Calculated properties

Q: What does r2SCAN shifted to the HSE06 gap give for tetragonal K$_2$MgO$_7$V$_2$ [P4$_2$/mnm]?
A: The index of refraction at 589 nm for light polarized perpendicular to the c-axis is 1.77 and the refractive index for 589 nm light polarised parallel to the c-axis is 1.83.

Task: estimate the r2SCAN shifted to the HSE06 gap result for Sr3TeO4Br2 [Amm2].
Answer: refractive index for 589 nm light polarised parallel to the a-axis 1.92, refractive index at 589 nm for light polarized along b 1.92 and refractive index for 589 nm light polarised parallel to the c-axis 1.81

Task: estimate the r2SCAN+rVV10 shifted to the HSE06 gap result for monoclinic C$_3$H$_5$N$_5$O$_3$Zn [Cc].
Answer: refractive index for 589 nm light polarised parallel to the c-axis 1.56, refractive index at 589 nm for light polarized along b 1.77 and refractive index at 589 nm normal to the bc plane 1.81

Q: What does r2SCAN+rVV10 shifted to the HSE06 gap give for monoclinic C$_{13}$H$_{23}$BrO [P2$_1$]?
A: The refractive index at 589 nm at 22° to the c axis is 1.63, the refractive index at 589 nm for light polarized along b is 1.63 and the refractive index at 589 nm in a direction 15° from the a axis is 1.69.

Q: What does r2SCAN+rVV10 shifted to the HSE06 gap give for BiNpCl6 [R-3]?
A: The index of refraction at 589 nm for light polarized perpendicular to the c-axis is 2.06 and the refractive index for 589 nm light polarised parallel to the c-axis is 2.13.

Q: What does r2SCAN+rVV10 shifted to the HSE06 gap give for Cs2Br5Cl12 [C2/m]?
A: The refractive index at 589 nm at 4° to the c axis is 1.99, the refractive index at 589 nm for light polarized along b is 2.14 and the 589 nm index of refraction with vibration direction approximately normal to (100) is 2.28.

Q: What does r2SCAN+U shifted to the HSE06 gap give for hexagonal Mn$_3$O$_8$Zn$_2$ [P6$_3$mc]?
A: The index of refraction at 589 nm for light polarized perpendicular to the c-axis is 2.59 and the refractive index for 589 nm light polarised parallel to the c-axis is 2.36.

Q: What does r2SCAN+U+rVV10 shifted to the HSE06 gap give for monoclinic NH$_4$Fe(HCO$_2$)Cl$_2$ [C2/c]?
A: The 589 nm index of refraction with vibration direction approximately normal to (100) is 1.66, the refractive index at 589 nm for light polarized along b is 1.67 and the refractive index at 589 nm at 6° to the c axis is 1.80.

Q: What does r2SCAN+rVV10 shifted to the HSE06 gap give for triclinic C$_4$H$_{11}$N$_9$O$_8$ [P$\bar{1}$]?
A: The 589 nm index of refraction with vibration direction approximately normal to (100) is 1.45, the n (λ = 589 nm, E at 51° to b) is 1.86 and the refractive index at 589 nm at 33° to the c axis is 2.04.

Task: estimate the r2SCAN shifted to the HSE06 gap result for orthorhombic AuF$_6$Sr$_2$ [Cmce].
Answer: refractive index for 589 nm light polarised parallel to the a-axis 1.60, refractive index at 589 nm for light polarized along b 1.56 and refractive index for 589 nm light polarised parallel to the c-axis 1.56

Q: What does r2SCAN+rVV10 shifted to the HSE06 gap give for triclinic C$_{12}$H$_{12}$Br$_2$CdN$_2$O$_2$ [P$\bar{1}$]?
A: The refractive index at 589 nm in a direction 37° from the a axis is 1.72, the n (λ = 589 nm, E at 28° to b) is 1.92 and the refractive index at 589 nm at 41° to the c axis is 2.15.

Task: estimate the r2SCAN+rVV10 shifted to the HSE06 gap result for monoclinic AlGaTe$_3$ [Cc].
Answer: refractive index at 589 nm normal to the bc plane 3.34, refractive index at 589 nm for light polarized along b 3.38 and refractive index for 589 nm light polarised parallel to the c-axis 3.77

Q: What does r2SCAN shifted to the HSE06 gap give for PaZrN3 [C2/m]?
A: The refractive index at 589 nm in a direction 7° from the a axis is 3.19, the refractive index at 589 nm for light polarized nearly perpendicular to the ab plane is 3.33 and the refractive index at 589 nm for light polarized along b is 3.47.

Task: estimate the r2SCAN shifted to the HSE06 gap result for trigonal AcO$_6$PuSc [P$\bar{3}$1c].
Answer: index of refraction at 589 nm for light polarized perpendicular to the c-axis 2.18 and refractive index for 589 nm light polarised parallel to the c-axis 2.00

Task: estimate the r2SCAN+rVV10 shifted to the HSE06 gap result for monoclinic C$_7$H$_{12}$O$_6$ [P2$_1$].
Answer: refractive index at 589 nm in a direction 13° from the a axis 1.54, refractive index at 589 nm for light polarized along b 1.60 and refractive index at 589 nm at 21° to the c axis 1.60

Q: What does r2SCAN+U shifted to the HSE06 gap give for orthorhombic Li$_2$O$_4$ScTi [Imm2]?
A: The refractive index for 589 nm light polarised parallel to the a-axis is 2.10, the refractive index at 589 nm for light polarized along b is 2.16 and the refractive index for 589 nm light polarised parallel to the c-axis is 2.08.